| Compound | Space group | Case | Theory | Remark | Result | measured |
|---|---|---|---|---|---|---|
| MnP-type PtGe | Pnma | - | r²SCAN | - | Cp at room temperature 49.4 J/(mol K); gravimetric heat capacity (T = 300 K) 0.184 J/g·K; molar electronic heat capacity Ce 0.4 J/(mol K) | - |
| tetragonal AgScLa₄ | P4/mmm | - | r²SCAN | - | energy above the hull (EAH) 39 meV per atom; cohesive energy per atom 3.83 eV per atom; D(EF) 0.93 per eV per atom; unrenormalised electronic heat capacity coefficient 13.20 mJ/(mol K²); crystallographic density Dx 6.00 g/cm^3 | - |
| orthorhombic MgSrGe₂ | Pnma | - | r²SCAN | - | energy above the hull (EAH) 43 meV per atom; cohesive energy per atom 3.32 eV per atom; D(EF) 0.26 per eV per atom; unrenormalised electronic heat capacity coefficient 2.40 mJ/(mol K²); crystallographic density Dx 4.45 g/cm^3 | - |
| tetragonal AgNi₄Ca₂Sb₃ | P-4m2 | - | PBEsol+DMFT | - | γel 18.68 mJ/(mol K²) | - |
| WRuCoNi | Pmmm | - | PBEsol+DMFT | - | γel 18.032 mJ/(mol K²) | - |
| Ge–Si–Te–S glass (22 at.% Ge, 24 at.% Si, 6 at.% Te and 48 at.% S) | - | - | r2SCAN+rVV10 | a learned potential made the glass | vibrational entropy at room temperature 3.55 k_B per atom; phonon zero-point energy 46.7 meV per atom | - |
| cubic Pt₇Cr | Fm-3m | - | r²SCAN | - | energy above the hull (EAH) 23 meV per atom; cohesive energy per atom 5.57 eV per atom; D(EF) 1.49 per eV per atom; unrenormalised electronic heat capacity coefficient 28.16 mJ/(mol K²); crystallographic density Dx 19.45 g/cm^3; formation energy per atom including spin-orbit coupling -0.162 eV per atom | - |
| tetragonal Al₂Ni₂PtRu | P4mm | (110) slab, 3.9 Å thick film | PBEsol+DMFT | - | γel 9.786 mJ/(mol K²) | - |
| trigonal Au₈Sc₆SrKGe₈ | P3 | - | a learned potential, harmonic, at constant volume, without any electrons' part, on a structure that the potential relaxed and DFT didn't | - | harmonic vibrational heat capacity at T = 298 K using a machine-learning force field (MLFF) 571 J/(mol K) | - |
| Sr16Ti8O31 | P-1 | - | r2SCAN+U | - | energy above the hull (EAH) 10 meV per atom; D(EF) 0.016 per eV per atom; unrenormalised electronic heat capacity coefficient 2.2 mJ/(mol K²); crystallographic density Dx 4.96 g/cm^3 | - |
| hexagonal In₃PdNi₂Mg₃ | P-62m | - | r²SCAN | - | energy above the hull (EAH) 84 meV per atom; cohesive energy per atom 3.10 eV per atom; D(EF) 0.39 per eV per atom; unrenormalised electronic heat capacity coefficient 8.19 mJ/(mol K²); crystallographic density Dx 6.86 g/cm^3 | - |
| rhombohedral TiYAs₂ | R-3m | - | r²SCAN | - | energy above the hull (EAH) 94 meV per atom; cohesive energy per atom 4.98 eV per atom; D(EF) 0.38 per eV per atom; unrenormalised electronic heat capacity coefficient 3.56 mJ/(mol K²); crystallographic density Dx 5.75 g/cm^3 | - |
| BaCa2As2 | P-3m1 | - | PBEsol | - | softest optical mode frequency at q = 0 (negative if unstable) 75.63 cm-1; mean linear thermal expansivity at room temperature 12.80 10⁻⁶/K; Gruneisen gamma at room temperature 1.171; isobaric heat capacity at room temperature 121.60 J/(mol K); entropy at 298.15 K 196.40 J/(mol K) | - |
| cubic AuNi₄S₈ | F-43m | - | r²SCAN | - | energy above the hull (EAH) 106 meV per atom; cohesive energy per atom 3.81 eV per atom; D(EF) 0.46 per eV per atom; unrenormalised electronic heat capacity coefficient 14.2 mJ/(mol K²); crystallographic density Dx 5.11 g/cm^3; formation energy per atom including spin-orbit coupling -0.297 eV per atom | - |
| monoclinic Rh₃SrP₂ | C2/m | - | r²SCAN | - | energy above the hull (EAH) 68 meV per atom; cohesive energy per atom 5.08 eV per atom; D(EF) 0.39 per eV per atom; unrenormalised electronic heat capacity coefficient 5.58 mJ/(mol K²); crystallographic density Dx 7.86 g/cm^3 | - |
| rhombohedral Ga₅Mg₆N | R-3c | - | r²SCAN | - | energy above the hull (EAH) 62 meV per atom; cohesive energy per atom 2.70 eV per atom; D(EF) 0.23 per eV per atom; unrenormalised electronic heat capacity coefficient 6.5 mJ/(mol K²); crystallographic density Dx 3.93 g/cm^3 | - |
| orthorhombic Au₃CuPd₂ | Cmmm | - | r²SCAN | - | energy above the hull (EAH) 20 meV per atom; cohesive energy per atom 3.83 eV per atom; D(EF) 0.37 per eV per atom; unrenormalised electronic heat capacity coefficient 5.22 mJ/(mol K²); crystallographic density Dx 15.34 g/cm^3; formation energy per atom including spin-orbit coupling -0.113 eV per atom | - |
| delta′-NbN | P63/mmc | - | PBEsol+DMFT | - | γel 1.050 mJ/(mol K²) | NbN (phase not stated): Sommerfeld coefficient 2.6 mJ/(mol K²) (low-temperature specific heat) |
| orthorhombic Nd₄N₂Te₃ | Pnma | - | r2SCAN+rVV10 | - | constant-volume heat capacity (Cv, 50 K) 90.0 J/(mol K); constant-volume heat capacity (Cv, 100 K) 145.8 J/(mol K); constant-volume heat capacity (Cv, 200 K) 187.2 J/(mol K); constant-volume heat capacity (Cv, 298 K) 203.4 J/(mol K); constant-volume heat capacity (Cv, 600 K) 218.7 J/(mol K); constant-volume heat capacity (Cv, 1000 K) 222.3 J/(mol K) | - |
| orthorhombic ZrSc₃ | Pmmn | - | r²SCAN | - | energy above the hull (EAH) 29 meV per atom; cohesive energy per atom 4.42 eV per atom; D(EF) 1.29 per eV per atom; unrenormalised electronic heat capacity coefficient 12.20 mJ/(mol K²); crystallographic density Dx 3.87 g/cm^3 | - |
| orthorhombic W₆Ta₅Ti | Immm | - | r²SCAN | - | energy above the hull (EAH) 42 meV per atom; cohesive energy per atom 7.75 eV per atom; D(EF) 0.89 per eV per atom; unrenormalised electronic heat capacity coefficient 25.2 mJ/(mol K²); crystallographic density Dx 17.07 g/cm^3; formation energy per atom including spin-orbit coupling -0.054 eV per atom | - |
| hexagonal InAgTh | P6₃/mmc | - | r²SCAN | - | energy above the hull (EAH) 16 meV per atom; cohesive energy per atom 4.06 eV per atom; D(EF) 0.73 per eV per atom; unrenormalised electronic heat capacity coefficient 5.13 mJ/(mol K²); crystallographic density Dx 10.2 g/cm^3; formation energy per atom including spin-orbit coupling -0.320 eV per atom | - |
| Hf2Co2SbAs | I-42d | - | first-order quasi-harmonic phonons in HSE06 (with r2SCAN's k-mesh correction) | - | mean linear thermal expansivity αV/3 at room temperature from HSE06 7.4 10⁻⁶/K; linear expansion coefficient α averaged over 300–1000 K with the HSE06 hybrid functional 7.8 10⁻⁶/K; HSE06-calculated mean Grüneisen constant at room temperature 1.60; HSE06-calculated thermal pressure slope αV·KT at room temperature 3.62 MPa/K; HSE06 bulk modulus (Reuss average) at room temperature 160.1 GPa; Cp(300 K) from HSE06 141.0 J/(mol K) | - |
| cubic SnAuRhNi | F-43m | - | r²SCAN | - | energy above the hull (EAH) 126 meV per atom; cohesive energy per atom 4.31 eV per atom; D(EF) 0.65 per eV per atom; unrenormalised electronic heat capacity coefficient 6.12 mJ/(mol K²); crystallographic density Dx 12.89 g/cm^3; formation energy per atom including spin-orbit coupling -0.124 eV per atom | - |
| CrFe2Rh | I4/mmm | - | r²SCAN | - | energy above the hull (EAH) 102 meV per atom; cohesive energy per atom 4.61 eV per atom; D(EF) 0.75 per eV per atom; unrenormalised electronic heat capacity coefficient 7.08 mJ/(mol K²); crystallographic density Dx 8.53 g/cm^3 | - |
| monoclinic ULiKSe₃ | P2₁/m | - | r2SCAN+rVV10 | - | energy above the hull (EAH) 22 meV per atom; cohesive energy per atom 4.31 eV per atom; D(EF) 0.43 per eV per atom; unrenormalised electronic heat capacity coefficient 6.00 mJ/(mol K²); crystallographic density Dx 5.11 g/cm^3; formation energy per atom including spin-orbit coupling -1.538 eV per atom | - |
| trigonal GaMgLaGe₂ | P3m1 | - | r²SCAN | - | energy above the hull (EAH) 29 meV per atom; cohesive energy per atom 3.84 eV per atom; D(EF) 0.03 per eV per atom; unrenormalised electronic heat capacity coefficient 0.40 mJ/(mol K²); crystallographic density Dx 5.32 g/cm^3 | - |
| Sr2CoRhO6 | C2/m | - | r2SCAN+U | - | lattice vibrational entropy at 50 K 15 J/(mol K); lattice vibrational entropy at 100 K 59 J/(mol K); lattice vibrational entropy at 200 K 152 J/(mol K); lattice vibrational entropy at 298 K 227 J/(mol K); lattice vibrational entropy at 600 K 383 J/(mol K); lattice vibrational entropy at 1000 K 507 J/(mol K) | - |
| trigonal NiBiPoO₆ | P-31c | - | r2SCAN+U | - | energy above the hull (EAH) 74 meV per atom; D(EF) 0.05 per eV per atom; unrenormalised electronic heat capacity coefficient 1.17 mJ/(mol K²); crystallographic density Dx 8.17 g/cm^3; formation energy per atom including spin-orbit coupling -0.863 eV per atom | - |
| monoclinic Au₂Ba₄AsP | P2/m | - | r2SCAN+rVV10 | - | constant-volume heat capacity (Cv, 50 K) 123.2 J/(mol K); constant-volume heat capacity (Cv, 100 K) 170.4 J/(mol K); constant-volume heat capacity (Cv, 200 K) 191.2 J/(mol K); constant-volume heat capacity (Cv, 298 K) 196.0 J/(mol K); constant-volume heat capacity (Cv, 600 K) 198.4 J/(mol K); constant-volume heat capacity (Cv, 1000 K) 199.2 J/(mol K) | - |
| monoclinic Nb₂HfMgN₄ | P2/m | - | r²SCAN | - | energy above the hull (EAH) 100 meV per atom; cohesive energy per atom 6.43 eV per atom; D(EF) 0.34 per eV per atom; unrenormalised electronic heat capacity coefficient 6.40 mJ/(mol K²); crystallographic density Dx 8.58 g/cm^3; formation energy per atom including spin-orbit coupling -1.421 eV per atom | - |
| SrZnNiO3 | Pmc21 | - | PET-OMat, harmonic, on a structure that the potential relaxed and DFT didn't | - | upper-to-lower edge frequency ratio of the lowest phonon band gap (machine-learning potential, 1 if no gap) 1; ZPE (MLIP) 48.9 meV per atom; harmonic lattice entropy at 298 K from ML force field phonons 149.4 J/(mol K) | - |